Calculated properties

[PBE] Ga2InAsSb2 (Imm2): unit cell volume (12 atoms) = 360.3 Å³